According to PBEsol, NiCuIn3 (P3m1) has a volume of the unit cell (5 atoms) of 89.84 Å³.
According to r2SCAN+U, K2BaMnRu2O9 (R-3m) has a unit cell volume (hexagonal axes) of 609.8 Å³ and a number of atoms in the cell of 45.
According to vdW-DF2, Cs3RbCu2AsP (Pm) has a unit cell volume (8 atoms) of 289.1 Å³ and a volume per atom of 36.14 Å³.
At the PBEsol level, GeZrO3 (Pm-3m, no. 221) shows a volume of the unit cell (Z = 1) of 67.88 Å³ and a volume per atom of 13.58 Å³.
At the OFR2 level, Pt5Ag (P4/mmm, no. 123) shows a cell volume V (Z = 1) of 92.13 Å³.
According to r²SCAN, Sr16LaY7Ta8O48 (I4/m) has a unit cell volume of 2282 Å³ and a number of atoms in the cell of 160.
According to r²SCAN, Ta2NbAu6Ga3 (Cmmm, no. 65) has a unit cell volume (Z = 2) of 410.0 Å³.
At the LDA level, Mn3FePt12 (P4/mmm, no. 123) shows a volume of the conventional unit cell (16 atoms) of 227.4 Å³.
According to LDA, YCuCoP2 (I-4m2, no. 119) has a unit-cell volume (Z = 2) of 135.2 Å³.
At the HSE06 level, LiHf2N3 (P-3m1, no. 164) shows a volume of the conventional unit cell of 68.36 Å³, a number of formula units Z of 1 and a volume per atom of 11.39 Å³.
At the r²SCAN level, MgV2S3 (R-3c, no. 167) shows a unit cell volume (hexagonal axes) of 590.0 Å³ and a number of formula units Z of 6.
At the r2SCAN+D3(BJ) level, CI2Se4 (Pna21, no. 33) (remark: doubtful: it relaxed to a cell whose proportions differ from the given one's by over 8%) shows a unit-cell volume (28 atoms) of 845.9 Å³.
At the PBE level, metacinnabar (mercuric sulfide) shows a unit-cell volume (Z = 4) of 215.9 Å³ and a volume per atom of 26.99 Å³.
According to PBE, LuSc2N3 (Immm, no. 71) has a volume of the conventional unit cell (Z = 2) of 146.6 Å³ and a volume per atom of 12.22 Å³.
At the PW91 level, rock-salt tungsten mononitride shows a cell volume of 82.79 Å³, a number of formula units Z of 4 and a volume per atom of 10.35 Å³.
According to PET-OMAD-S (machine-learned potential), ScAl4GaN6 (P3m1, no. 156) has a unit cell volume of 134.5 Å³ and a number of formula units Z of 1.
According to r²SCAN, CaAg2Al2 (P4/nmm, no. 129) has a volume of the conventional unit cell (Z = 2) of 206.3 Å³.
At the PET-OMAD-S+D3(BJ) (machine-learned potential) level, α-dipotassium carbonate shows a volume of the conventional unit cell (Z = 2) of 186.3 Å³.
According to PBEsol, Pb2LaNbO6 (C2/m) has a unit-cell volume of 304.6 Å³ and a number of formula units Z of 2.
At the PET-OMAD-S (machine-learned potential) level, Hg2AgAlS4 (I-42m, no. 121) shows a volume of the unit cell (Z = 2) of 366.3 Å³.
At the LDA level, PtIn2 (Fm-3m) shows a volume of the conventional unit cell of 254.6 Å³ and a number of atoms in the cell of 12.
At the r2SCAN+U level, Ra2MnPuO6 (Fm-3m, no. 225) shows a conventional cell volume of 588.4 Å³ and a number of atoms in the cell of 40.
At the r2SCAN-L level, Mg3HgS4 (Cmmm, no. 65) shows a cell volume of 295.9 Å³, a number of formula units Z of 2 and a volume per atom of 18.49 Å³.
According to r²SCAN, RbTi5O8 (Cm, no. 8) has a cell volume V of 704.5 Å³ and a number of atoms in the cell of 56.
At the r2SCAN+U level, SrCeV2O8 (P21/c, no. 14) shows a unit cell volume (Z = 4) of 643.2 Å³.
At the r²SCAN level, Zn3In2F8 (C2/m, no. 12) shows a unit cell volume (Z = 2) of 452.1 Å³.
According to r²SCAN, Ti3NbGa2N2 (P3m1, no. 156) has a unit cell volume (8 atoms) of 105.4 Å³.
According to PET-OMat-S (machine-learned potential), HfSSe (R3m, no. 160) has a unit-cell volume (hexagonal axes) of 890.2 Å³ and a number of formula units Z of 12.
At the PET-OMat-S+D3(BJ) (machine-learned potential) level, InGa4AlAs6 (R3, no. 146) shows a unit-cell volume (hexagonal axes, Z = 3) of 856.1 Å³.
According to r2SCAN+U+rVV10, Fe3SbO6 (P-3, no. 147) has a unit cell volume of 282.4 Å³, a number of formula units Z of 2 and a volume per atom of 14.12 Å³.
At the PET-OMat-S (machine-learned potential) level, CrSnS4 (Cmmm, no. 65) shows a conventional cell volume of 249.2 Å³ and a number of atoms in the cell of 12.
According to rSCAN, Zr6AgGa (Pm-3) has a unit cell volume (8 atoms) of 166.7 Å³.